First-principles data

Task: estimate the r2SCAN result for Ti₆CP₂ (space group No. 189).
Answer: ε_1 at 633 nm -3.5 and imaginary part of the dielectric function at 633 nm 31

Q: What does r2SCAN give for Sc₈GeAs₃Se₄ (space group No. 166)?
A: The ε_1 at 633 nm is 6.6 and the imaginary part of the dielectric function at 633 nm is 9.0.

Q: What does r2SCAN give for Pd₃CuAl (space group No. 63)?
A: The ε_1 at 633 nm is -7.6 and the imaginary part of the dielectric function at 633 nm is 15.

Task: estimate the r2SCAN result for Hf₂Pt₃Zn (space group No. 99).
Answer: ε_1 at 633 nm 12 and imaginary part of the dielectric function at 633 nm 13

Q: What does r2SCAN give for η-W₆Ni₆C?
A: The ε_1 at 633 nm is -5.2 and the imaginary part of the dielectric function at 633 nm is 30.

Task: estimate the r2SCAN result for MoFe₂Ni (space group No. 119).
Answer: ε_1 at 633 nm 9.0 and imaginary part of the dielectric function at 633 nm 33

Q: What does r2SCAN give for Y₁₂Rh₆In (space group No. 204)?
A: The ε_1 at 633 nm is -0.15 and the imaginary part of the dielectric function at 633 nm is 21.

Q: What does r2SCAN give for YHfP₂ (space group No. 166)?
A: The ε_1 at 633 nm is 4.9 and the imaginary part of the dielectric function at 633 nm is 6.5.

Task: estimate the r2SCAN result for CaZnGaAl₂ (space group No. 107).
Answer: ε_1 at 633 nm 16 and imaginary part of the dielectric function at 633 nm 29

Task: estimate the r2SCAN result for RhGe2 (space group I4/mcm).
Answer: ε_1 at 633 nm -1.6 and imaginary part of the dielectric function at 633 nm 21

Task: estimate the r2SCAN result for TiVIr₆ (space group No. 123).
Answer: ε_1 at 633 nm 7.6 and imaginary part of the dielectric function at 633 nm 48

Q: What does r2SCAN give for HfNi₂B₂ (space group No. 139)?
A: The ε_1 at 633 nm is -6.0 and the imaginary part of the dielectric function at 633 nm is 17.

Task: estimate the r2SCAN result for WMnPd₆ (space group No. 123).
Answer: ε_1 at 633 nm 0.85 and imaginary part of the dielectric function at 633 nm 40

Task: estimate the r2SCAN result for CuNb2Te4 (space group C2/m).
Answer: ε_1 at 633 nm 11 and imaginary part of the dielectric function at 633 nm 12

Q: What does r2SCAN give for Ag₂Au₇Al₂ (space group No. 44)?
A: The ε_1 at 633 nm is -17 and the imaginary part of the dielectric function at 633 nm is 12.

Task: estimate the r2SCAN result for TaNbNi₂B₂ (space group No. 38).
Answer: ε_1 at 633 nm 6.0 and imaginary part of the dielectric function at 633 nm 26

Task: estimate the r2SCAN result for Zr4AuGe (space group P4/mcc).
Answer: ε_1 at 633 nm -1.8 and imaginary part of the dielectric function at 633 nm 21

Q: What does r2SCAN give for KTl₃(CO₃)₄ (space group No. 155)?
A: The ε_1 at 633 nm is 3.7 and the imaginary part of the dielectric function at 633 nm is 1.6.

Q: What does r2SCAN give for Nb₂V₂Mo₃ (space group No. 12)?
A: The ε_1 at 633 nm is -4.8 and the imaginary part of the dielectric function at 633 nm is 30.

Q: What does r2SCAN give for Ca4Pd2Zn3 (space group C2/m)?
A: The ε_1 at 633 nm is -11 and the imaginary part of the dielectric function at 633 nm is 9.1.

Q: What does r2SCAN give for ScNiIn₅ (space group No. 123)?
A: The ε_1 at 633 nm is -3.5 and the imaginary part of the dielectric function at 633 nm is 30.

Q: What does r2SCAN+rVV10 give for BaSn₄Sb₂ (space group No. 166)?
A: The ε_1 at 633 nm is -7.3 and the imaginary part of the dielectric function at 633 nm is 32.

Q: What does r2SCAN give for ScMgZn11 (space group C2/m)?
A: The ε_1 at 633 nm is -4.1 and the imaginary part of the dielectric function at 633 nm is 42.

Task: estimate the r2SCAN result for ScNi₄Zn (space group No. 216).
Answer: ε_1 at 633 nm -15 and imaginary part of the dielectric function at 633 nm 16